Calculated properties

ThCr₂Ge₂ (001) (space group I4/mmm, tetragonal), outermost layer Th, subsurface Ge | DFT-r2SCAN | work function 2.72 eV
Nb10Si7 (space group P-31m), (10-10) surface, ending in 2 Si over 2 Nb | DFT-r2SCAN | work function 4.65 eV
La₃Ga₅TaO₁₄ (11-21) (space group P321, trigonal), outermost layer O, subsurface GaO₂ | DFT-r2SCAN | work function 4.60 eV
CaCu₂Al₂ (100) (space group I4/mmm, tetragonal), 4.1 Å slab | DFT-PBEsol | work function 3.67 eV
MnRhGe (101) (space group Ima2, orthorhombic), outermost layer RhGe, subsurface MnRh | DFT-r2SCAN | work function 4.70 eV
CaFe₄Al₈ (101) (space group I4/mmm, tetragonal), outermost layer a half layer of Al, subsurface CaFe₂Al₂ | DFT-r2SCAN | work function 3.73 eV
V2Fe3Ge2 (space group R3m), (10-11) surface, ending in half a plane of Ge over V | DFT-r2SCAN | work function 4.10 eV
NiPdGe (101) (space group P4/nmm, tetragonal), outermost layer Pd, subsurface Ni | DFT-r2SCAN | work function 4.68 eV
Ni₃GeSe₄ (100) (space group I-42m, tetragonal), 5.4 Å slab | DFT-PBEsol | work function 4.89 eV
Ta₅W (101) (space group C2/m, monoclinic) | r2SCAN+rVV10 | work function 4.96 eV
RuB (10-10) (space group P6₃/mmc, hexagonal), 12.3 Å slab | WC | work function 5.19 eV
La₃Se₄ (100) (space group I-43d, cubic), outermost layer a half layer of Se, subsurface 2 La | r2SCAN+rVV10 | work function 2.53 eV